Calculated properties

Within r²SCAN, triclinic Rh$_{2}$BaSiS$_{6}$ (P1) is found to have a formation energy from the elements of -1.04 eV/atom.
fergusonite NbLuO$_{4}$ was studied in PET-MAD-S 1.6 (machine-learned potential), where its volume equals 11.8 Å³ per atom.
Within r²SCAN, tetragonal Ga$_{2}$Co$_{4}$FeV (I4$_{1}$/amd) is found to have a computed bandgap of 0.00 eV.
pyrochlore Ta$_{2}$Pb$_{2}$O$_{7}$ (Fd$\bar{3}$m) was studied in HSE, where its formation energy from the elements equals -2.32 eV/atom.
amorphous Si$_{38}$B$_{37}$H$_{25}$ (2.259 g/cm3) was studied in r2SCAN with HSE06's shift (remark: a learned potential made the glass; this method failed a lab check: refractive index), where its optical constant n at 633 nm equals 3.569.
orthorhombic CdRb$_{2}$CsF$_{5}$ (Immm) was studied in r2SCAN shifted to the HSE06 gap, where its E$_{onset}$ (direct absorption, α = 1/μm) equals 7.18 eV, its computed energy difference ΔE (absorption onset minus band gap) equals 0.88 eV, its E$_{onset}$ (direct absorption, α = 10/μm) equals 7.84 eV, its direct contribution to the absorption coefficient at 589 nm equals 0.00 per μm and its theoretical maximum power conversion efficiency of a 0.5 μm thick solar cell from direct absorption equals 0.0 %.
Within r2SCAN with HSE06 band edges, a titanium atom occupying a tantalum lattice site in lithiowodginite (Ta$_{3}$LiO$_{8}$) (8f (0.24, 0.09, 0.75), growth conditions giving the lowest defect formation energy) is found to have a formation energy (charge +2, Fermi level at VBM) of -0.15 eV, a formation energy (charge 0, Fermi level at VBM) of 2.01 eV, a formation energy (charge -1, Fermi level at VBM) of 2.92 eV and a formation energy (charge -2, Fermi level at VBM) of 7.59 eV.
monoclinic ThSe$_{2}$Cl$_{2}$ (C2/m) (+3% (001) biaxial strain) was studied in rVV10, where its computed bandgap equals 0.69 eV.
Within r2SCAN+rVV10, monoclinic Ra$_{6}$S$_{5}$ (C2/m) is found to have a Ra-6d N(E$_{F}$) per eV per Ra atom of 0.39 and a S-3p N(E$_{F}$) per eV per S atom of 0.047.
Within r²SCAN, hexagonal In$_{3}$RhNi$_{2}$Y$_{3}$ (P$\bar{6}$2m) is found to have a plasma energy ħω_p of 3.65 eV, an rms Fermi velocity ⟨v_F²⟩^(1/2) of 3.21 ×10⁵ m/s, a ρ·λ of 14.4 ×10⁻¹⁶ Ω m², a min. plasma freq. of 3.46 eV, a maximum plasma frequency of 4.01 eV and a ρλ product along the best axis of 10.9 ×10⁻¹⁶ Ω m².
Dy in contact with GaSb(110) was studied in r2SCAN with HSE06 band edges (remark: this method failed a lab check: a barrier's change between two contacts on one III–V crystal; this method failed a lab check: a barrier's change between two nitrides or other such compounds on Si or Ge; 4f levels left out), where its n-SBH equals 0.260 eV and its p-SBH equals 0.278 eV.
monoclinic Ni$_{2}$Rh$_{8}$RuFe (Cm) was studied in r²SCAN, where its volume equals 13.3 Å³ per atom.